First-principles data

alpha-SnTe, electron transport
functional: r2SCAN+SOC
remark: The undoped crystal's own electrons and holes change the coefficient by 10 μV/K or more up to 10¹⁸ per cm³ at 300 K, up to 10¹⁹ at 600 K and up to 10²⁰ at 900 K, and the second set's often at heavier doping and lower temperature too. Those values, of which some even have their sign reversed, hang on the gap, and on giving electrons and holes the same relaxation time. r2SCAN usually makes a gap too narrow. HSE06 gives these bands a gap of 0.23 eV
Seebeck coefficient at 300 K and a carrier concentration of 1e+20 cm⁻³: -84 uV/K
Seebeck coefficient at 300 K and a carrier concentration of 1e+21 cm⁻³: -60 uV/K

LaLiOSe (P4/nmm)
functional: vdW-DF-C09
hole effective mass (harmonic mean over directions): 0.592 m0